Computed values

zinc blende gallium mononitride (F-43m) by DFT-HSE06 -> total spin moment per formula unit 0.00 μB
GaInPu2 (P4/mmm) by DFT (LDA) -> total spin moment per formula unit 0.00 μB
Pb2Co2Y (I4/mmm) by RPBE (remark: another spin order may be lower) -> total spin moment per formula unit 1.44 μB
Gd2S2Te (I4/mmm) by DFT-HSE06 (remark: another spin order may be lower) -> total spin moment per formula unit 14.0 μB
VCaP2Se6 (P-31c) by r²SCAN+rVV10 (remark: the magnetic order is undecided) -> total spin moment per formula unit 0.00 μB
Fe2AsSb (Amm2) by revPBE (remark: another spin order may be lower) -> total spin moment per formula unit 2.50 μB
Mn2Ca2SrO6 (I4/mmm) by DFT-r2SCAN -> total spin moment per formula unit 0.00 μB
VCo2Al (Fm-3m) by DFT-PBEsol -> total spin moment per formula unit 1.99 μB